DFT results

| crystal | symmetry | system | theory | remark | result |
|---|---|---|---|---|---|
| Cu2RhIn | P4/mmm, tetragonal | - | r²SCAN | metallic, and in good metals electrons carry most of the heat | Wiedemann–Franz electronic thermal conductivity at room temperature 78 W/mK; bulk modulus divided by modulus of rigidity 2.35; longitudinal sound velocity 4.97 km s⁻¹; transverse sound velocity 2.59 km s⁻¹; average speed of sound 2.90 km s⁻¹; Debye temperature 357 K; κ_L,min 0.96 W/mK |
| Ti2V3C4 | C2/m | - | r²SCAN | - | shortest V–C bond length 1.97 Å; shortest Ti–C bond length 2.05 Å |
| Y2SbO5 | P-1, triclinic | - | r²SCAN+rVV10 | - | E_form -3.09 eV atom⁻¹ |
| C7H9N2NaO6 | P-1, triclinic | valence-band holes | r²SCAN with spin–orbit coupling | The undoped crystal's own electrons and holes change the coefficient by 10 μV/K or more up to 10¹⁸ per cm³ at 900 K, and the second set's often at heavier doping and lower temperature too. Those values hang on the gap, and on giving electrons and holes the same relaxation time. r2SCAN usually makes a gap too narrow. HSE06 gives these bands a gap of 2.17 eV; The holes are so heavy that they may hop rather than move in bands, which the calculation assumes | S at carrier concentration 1e+18 cm⁻³ and T = 900 K 745 μV K⁻¹; S at carrier concentration 1e+19 cm⁻³ and T = 900 K 561 μV K⁻¹; S at carrier concentration 1e+20 cm⁻³ and T = 900 K 362 μV K⁻¹; S at carrier concentration 1e+21 cm⁻³ and T = 900 K 154 μV K⁻¹ |